Computed values

* AlRh2 [Pnma, No. 62]: DFT-r2SCAN ε″ (interband, 0.5 eV) 83, ε″ (interband, 0.75 eV) 65, ε″ (interband, 1 eV) 49, ε″ (interband, 1.25 eV) 47, ε″ (interband, 1.5 eV) 41, ε″ (interband, 2 eV) 30
* Ca3In2Mg [Cmmm, No. 65]: DFT-r2SCAN ε″ (interband, 0.5 eV) 32, ε″ (interband, 0.75 eV) 8.6, ε″ (interband, 1 eV) 10, ε″ (interband, 1.25 eV) 11, ε″ (interband, 1.5 eV) 12, ε″ (interband, 2 eV) 15
* Au2Ru3Y8 [Cmmm, No. 65]: DFT-r2SCAN ε″ (interband, 0.5 eV) 59, ε″ (interband, 0.75 eV) 37, ε″ (interband, 1 eV) 29, ε″ (interband, 1.25 eV) 21, ε″ (interband, 1.5 eV) 16, ε″ (interband, 2 eV) 17
* Ag2GaInSc4 [R-3m, No. 166]: DFT-r2SCAN ε″ (interband, 0.5 eV) 74, ε″ (interband, 0.75 eV) 25, ε″ (interband, 1 eV) 19, ε″ (interband, 1.25 eV) 18, ε″ (interband, 1.5 eV) 18, ε″ (interband, 2 eV) 15
* GeP2Se3Y6 [C2/m, No. 12]: DFT-r2SCAN ε″ (interband, 0.5 eV) 3.7, ε″ (interband, 0.75 eV) 1.2, ε″ (interband, 1 eV) 1.5, ε″ (interband, 1.25 eV) 2.5, ε″ (interband, 1.5 eV) 3.3, ε″ (interband, 2 eV) 6.0
* Pd5CuIn2 [Pbam]: DFT-r2SCAN ε″ (interband, 0.5 eV) 37, ε″ (interband, 0.75 eV) 32, ε″ (interband, 1 eV) 33, ε″ (interband, 1.25 eV) 42, ε″ (interband, 1.5 eV) 39, ε″ (interband, 2 eV) 21
* NbRuP [Pnma]: DFT-r2SCAN ε″ (interband, 3 eV) 22, ε″ (interband, 5 eV) 11
* CuPdSrZn [R3m, No. 160]: DFT-r2SCAN ε″ (interband, 3 eV) 5.2, ε″ (interband, 5 eV) 3.2
* A15 Mo3Pt [Pm-3n]: DFT-r2SCAN ε″ (interband, 0.5 eV) 176, ε″ (interband, 0.75 eV) 87, ε″ (interband, 1 eV) 59, ε″ (interband, 1.25 eV) 50, ε″ (interband, 1.5 eV) 44, ε″ (interband, 2 eV) 44
* PtZr [Pm-3m, No. 221]: DFT-r2SCAN ε″ (interband, 0.5 eV) 45, ε″ (interband, 0.75 eV) 38, ε″ (interband, 1 eV) 29, ε″ (interband, 1.25 eV) 20, ε″ (interband, 1.5 eV) 14, ε″ (interband, 2 eV) 8.0
* AgS4 [C2/m, No. 12]: r²SCAN+rVV10 ε″ (interband, 0.5 eV) 7.7, ε″ (interband, 0.75 eV) 9.0, ε″ (interband, 1 eV) 10, ε″ (interband, 1.25 eV) 3.8, ε″ (interband, 1.5 eV) 2.5, ε″ (interband, 2 eV) 2.1
* Ca7N2Sn3 [Cmmm, No. 65]: DFT-r2SCAN ε″ (interband, 3 eV) 12, ε″ (interband, 5 eV) 5.4
* MgHfZr2N [P4/mmm]: DFT-r2SCAN ε″ (interband, 3 eV) 14, ε″ (interband, 5 eV) 6.1
* As8Se3 [R-3m]: r²SCAN+rVV10 ε″ (interband, 3 eV) 28, ε″ (interband, 5 eV) 7.3
* In4LaSr [Imm2, No. 44]: DFT-r2SCAN ε″ (interband, 0.5 eV) 61, ε″ (interband, 0.75 eV) 37, ε″ (interband, 1 eV) 36, ε″ (interband, 1.25 eV) 26, ε″ (interband, 1.5 eV) 27, ε″ (interband, 2 eV) 22
* Pd15Bi4Sb [P4/mmm]: DFT-r2SCAN ε″ (interband, 3 eV) 12, ε″ (interband, 5 eV) 7.5